DFT results

MgPtCuSn (F-43m); PET-OMAD-S (machine-learned potential); average volume per atom: 16 A^3/atom
BaFeSO6 (P312); PBE0; calculated band gap E_g: 3.9 eV
Ca5Al2 (Ibam); DFT (r2SCAN); formation energy per atom: -0.2 eV atom⁻¹
CaNiF6 (R-3), +1.5% uniaxial strain along [1-100]; DFT (PBEsol); average volume per atom: 13 A^3/atom
CaCu2Si (P63/mmc); r2SCAN, quasi-harmonic to first order; α_V/3 at 300 K (r2SCAN): 15.2 ppm/K; linear thermal expansivity α averaged from 300 K to 1000 K using the r2SCAN meta-GGA: 15.91 ppm/K; mode-averaged Grüneisen parameter at 300 K calculated with the r²SCAN functional: 1.42; r2SCAN thermal pressure coefficient at 300 K: 3.10 MPa/K
Cu4AuZn5 (P4/mmm); DFT (r2SCAN) (remark: metallic, and in good metals electrons carry most of the heat); bulk/shear modulus ratio: 3.66; speed of longitudinal sound waves: 4.33 km/s; transverse wave speed c_T: 1.94 km/s; mean sound velocity v_m: 2.18 km/s; Debye temperature θ_D: 276 K; minimum phonon thermal conductivity: 0.82 W/mK
Ca2ZnO3 (Cmc21), at 300 K; DFT (r2SCAN); median phonon group velocity (heat-carrying modes, κ_max direction): 3.0 km/s; median lifetime of the phonons responsible for heat conduction along the easiest heat-flow direction: 11 ps
InS (Pnnm, No. 58); DFT (r2SCAN); band-gap shift per unit pressure: -291 meV/GPa; calculated bandgap volume deformation potential α_V: 5.72 eV; calculated direct-gap volume deformation potential a_V: 0.90 eV; bulk modulus: 19.6 GPa
CdSc₂S₄ thiospinel, carriers: electrons; PBEsol, with the gap widened to HSE06's; electronic part of the relative permittivity after widening the bandgap to that of HSE06: 6.2; static relative permittivity ε_r with the bandgap opened to match HSE06: 16.0
NbPdTe2 (P21/c); r2SCAN+rVV10; Drude plasma frequency: 1.56 eV; rms electron group velocity at E_F: 2.57 ×10⁵ m/s; ρ_0 × λ: 56.2 ×10⁻¹⁶ Ω m²; minimum plasma energy ħω_p: 0.91 eV; largest principal plasma frequency: 2.24 eV; product of bulk resistivity and mean free path (ρ_0λ) along the optimal axis: 30.7 ×10⁻¹⁶ Ω m²
Zr₃Pd₂Zn (P4mm, No. 99); DFT (r2SCAN); 4d orbital population per Zr atom (occupied states): 3.1; band center ε_4d − E_F of occupied Zr states: -1.77 eV; 4d orbital population per Pd atom (occupied states): 9.3; band center ε_4d − E_F of occupied Pd states: -3.59 eV; 3d orbital population per Zn atom (occupied states): 9.9; band center ε_3d − E_F of occupied Zn states: -7.44 eV
Y₄CuBi (P2₁/m, No. 11); DFT (r2SCAN); T_C: 113 K; molecular-field ordering temperature: 148 K; Curie-Weiss temperature θ_CW: 145 K; total magnon bandwidth W_mag: 187 meV
C28H16N10NiS4 (I-4); hybrid DFT (HSE06); calculated minimum direct band gap: 2.29 eV
ZnBeTe₂ (P4̄m2, No. 115), temperature: 300; DFT (r2SCAN); lattice thermal conductivity κ_L in the c direction at 300 K from the phonon BTE with the r2SCAN functional: 17.70 W/mK
Ge4SeS3 (P-1), electrons; HSE06 + SOC; absolute Seebeck coefficient S(T = 900 K) at doping level N = 1e+18 cm⁻³: -703 uV/K; absolute Seebeck coefficient S(T = 900 K) at doping level N = 1e+19 cm⁻³: -505 uV/K; absolute Seebeck coefficient S(T = 900 K) at doping level N = 1e+20 cm⁻³: -308 uV/K; absolute Seebeck coefficient S(T = 900 K) at doping level N = 1e+21 cm⁻³: -120 uV/K
Cs₂Bi₂ZnS₅ (Pnma, No. 62); hybrid DFT (HSE06); calculated band gap E_g: 2.4 eV